First-principles data

With r2SCAN with HSE06 band edges, we obtain for ZrRu2/4H-SiC(000-1) (remark: this method failed its lab check) an electron barrier of 1.49 eV and a hole barrier of 1.64 eV. With HSE06 + spin-orbit coupling, we obtain for electrons in TeS2O8 (C2/m) a highest power factor over relaxation time (300 K) of 5.0 ×10¹⁰ W/(m K² s), a highest power factor over relaxation time (600 K) of 14 ×10¹⁰ W/(m K² s) and a highest power factor over relaxation time (900 K) of 24 ×10¹⁰ W/(m K² s). With r2SCAN, we obtain for Ti4NiRu (#123) a resistivity times mean free path along worst axis of 19.2 ×10⁻¹⁶ Ω m². With r2SCAN+U, we obtain for NaNiHP2O7 (#2) a hole mass (at 16° from [101]) of 16 m_e and a hole mass (at 13° from the normal to the ac plane) of 48 m_e. With r2SCAN, we obtain for Ti5Mn (#123) an electrons per atom (filled shells, Ti 3d) of 2.9, a band centre from the Fermi level (filled shells, Ti 3d) of -1.33 eV, an electrons per atom (filled shells, Mn 3d) of 6.1 and a band centre from the Fermi level (filled shells, Mn 3d) of -1.45 eV. Calculations on La2Sn2O5Se2 (I4/mmm) with r2SCAN yield a calculated smallest direct gap of 0.400 eV. With r2SCAN, we obtain for Sr2CdPuO6 (#14) a sizes of spin moments (with spin-orbit coupling, Pu) of 0.02 μB. Calculations on a bilayer with WS2 on top of PdSe2 with r2SCAN+rVV10 with HSE06 band edges (remark: this method failed a lab check: barrier for holes) yield a hole barrier from the lower sheet into the upper of -0.151 eV.